Q: What does DFT-r2SCAN give for CdAl4As4Te (space group #82)?
A: The clamped-ion permittivity ε_∞ computed with the r2SCAN functional is 8.54.

Q: What does r2SCAN+U give for Cs2RbMn2F7 (space group #139)?
A: The average self-force constant of Cs is 45 N/m, the average self-force constant of Rb is 41 N/m, the average self-force constant of Mn is 157 N/m and the average self-force constant of F is 65 N/m.

Q: What does r2SCAN+rVV10 give for LiTlSnS2 (space group #12)?
A: The principal EFG component V_zz at the Li site is 0.035 ×10²¹ V/m², the EFG asymmetry parameter η at the Li site is 0.61, the modulus of the lithium nuclear quadrupole coupling e²Qq/h is 0.034 MHz, the max. NQR freq. (Li) is 0.018 MHz, the principal EFG component V_zz at the Tl site is -10.2 ×10²¹ V/m² and the EFG asymmetry parameter η at the Tl site is 0.84.

Task: estimate the DFT-HSE06 result for Tl3LaTm2Se6 (space group #12) (remark: 4f levels left out).
Answer: theoretical bandgap 1.80 eV